We ran r2SCAN+rVV10 on orthorhombic barium strontium chloride (Ba2SrCl6) (space group Immm) and found that its volume of the conventional unit cell (18 atoms) is 554.9 Å³.
We ran r²SCAN on tetragonal Sr-Ag-Ga-Al compound Sr2AgGa3Al4 (space group P-4m2) and found that its volume of the unit cell is 212.0 Å³ and its number of atoms in the cell is 10.
We ran BEEF-vdW on TaNbNi6 (space group Cmmm) and found that its cell volume (16 atoms) is 200.2 Å³.
We ran r2SCAN+rVV10 on C22H26Cd2N8O18 (space group P-1) and found that its cell volume (Z = 1) is 745.6 Å³.
We ran r2SCAN+D4 on tetragonal copper zinc aluminum sulfide (CuZn2AlS4) (space group I-4) and found that its unit cell volume is 299.8 Å³ and its number of formula units Z is 2.
When orthorhombic hafnium tin sulfide (HfSnS4) (space group I2_12_12_1) is calculated with r²SCAN, the conventional cell volume (48 atoms) is 1177 Å³.
When 2H-MoSe2 (space group P63/mmc) is calculated with PBE0, the cell volume is 135.8 Å³ and the number of formula units Z is 2.
When Cr3O7 (space group Immm) is calculated with r2SCAN+U, the unit cell volume (40 atoms) is 429.2 Å³ and the volume per atom is 10.73 Å³.
We ran PET-OMat-S (machine-learned potential) on hessite (silver telluride) and found that its cell volume is 282.0 Å³ and its number of atoms in the cell is 12.
We ran GGA-PBEsol on monoclinic SnC3O8 (space group C2) and found that its unit cell volume is 225.8 Å³ and its number of atoms in the cell is 24.
When monoclinic copper aluminum sulfide (Cu2Al4S7) (space group C2) is calculated with HSE, the unit-cell volume is 516.1 Å³ and the number of formula units Z is 2.
We ran LAK on Ru2PtNi (space group Cmmm) and found that its cell volume V (Z = 2) is 111.5 Å³.
We ran r²SCAN on monoclinic WNa4Se4S (space group P2_1) and found that its unit cell volume (80 atoms) is 2306 Å³ and its volume per atom is 28.83 Å³.
When W2MoS6 (space group P-6m2) is calculated with rVV10, the unit cell volume is 171.6 Å³ and the number of atoms in the cell is 9.
We ran r2SCAN-L on rhombohedral AgInSe2 (silver indium selenide) (space group R-3m) and found that its unit cell volume (hexagonal axes, 12 atoms) is 274.5 Å³.
When tetragonal Ta-Mn-Pd compound Ta2MnPd9 (space group P4/mmm) is calculated with HSE, the volume of the conventional unit cell (Z = 1) is 181.9 Å³.
We ran GGA-PBEsol on orthorhombic Zr-Nb-W compound ZrNbW (space group Imma) and found that its conventional cell volume (Z = 4) is 225.2 Å³.
When monoclinic potassium cadmium zinc sulfide (K2CdZn2S4) (space group C2/m) is calculated with r²SCAN, the cell volume V is 416.0 Å³ and the number of formula units Z is 2.
When zinc-blende ZnSe (space group F-43m) is calculated with r²SCAN, the unit cell volume is 181.9 Å³, the number of formula units Z is 4 and the volume per atom is 22.74 Å³.
When Mn6ZnSnN2 (space group P4/mmm) is calculated with r²SCAN, the volume of the unit cell is 130.7 Å³ and the number of atoms in the cell is 10.
When Ag4Zn3 (space group I4/mmm) is calculated with r²SCAN, the unit cell volume (Z = 2) is 220.9 Å³ and the volume per atom is 15.78 Å³.
We ran GGA-PBE on γ-molybdenum monocarbide (space group P-6m2) and found that its unit cell volume is 20.74 Å³ and its number of formula units Z is 1.
We ran MACE-MPA-0 (machine-learned potential) on orthorhombic barium titanium tin oxide (Ba3Ti2SnO9) (space group Pmm2) and found that its volume of the conventional unit cell is 207.2 Å³ and its number of atoms in the cell is 15.
When cubic ruthenium zirconium silicide (Ru2ZrSi) (space group Fm-3m) is calculated with r²SCAN, the unit cell volume is 235.5 Å³, the number of formula units Z is 4 and the volume per atom is 14.72 Å³.
We ran r²SCAN on cubic Gd-Ni-Ga compound Gd3Ni6Ga2 (space group Im-3m) and found that its unit cell volume is 700.9 Å³ and its number of atoms in the cell is 44.
We ran GGA-PBE on Na3Ag2Cl5 (space group C2/m) and found that its volume of the conventional unit cell (Z = 2) is 452.9 Å³.
We ran r2SCAN+rVV10 on monoclinic silver indium bromide (Ag2InBr8) (space group C2/m) and found that its unit-cell volume (22 atoms) is 694.3 Å³ and its volume per atom is 31.56 Å³.
When orthorhombic Pd-Cu-Sn compound Pd2Cu7Sn3 (space group Imm2) is calculated with r²SCAN, the unit cell volume is 347.1 Å³ and the number of atoms in the cell is 24.
We ran PET-MAD-S 1.6 (machine-learned potential) on monoclinic Ba4AsSbBr2 (space group P2/m) and found that its volume of the conventional unit cell (Z = 1) is 326.1 Å³.
When Yb7Co4InGe12 (space group P4/m) is calculated with r²SCAN, the cell volume is 443.3 Å³ and the number of atoms in the cell is 24.
We ran r²SCAN on cubic In4Se3S (space group Pm-3m) and found that its conventional cell volume is 196.7 Å³ and its number of formula units Z is 1.
When Cu10Au2In3Bi (space group Pmmm) is calculated with GGA-PBEsol, the conventional cell volume (16 atoms) is 238.4 Å³ and the volume per atom is 14.90 Å³.